Computed values

Cu3PSe3S (space group Cm, no. 8) by r2SCAN + spin-orbit coupling (remark: The undoped crystal's own electrons and holes change the coefficient by 10 μV/K or more up to 10¹⁹ per cm³ at 600 K and up to 10²⁰ at 900 K, and the second set's often at heavier doping and lower temperature too. Those values, of which some even have their sign reversed, hang on the gap, and on giving electrons and holes the same relaxation time. r2SCAN usually makes a gap too narrow. HSE06 gives these bands a gap of 1.10 eV) → undoped Seebeck coefficient (third, 300 K) -335 μV/K, undoped Seebeck coefficient (third, 600 K) -99 μV/K, undoped Seebeck coefficient (third, 900 K) 13 μV/K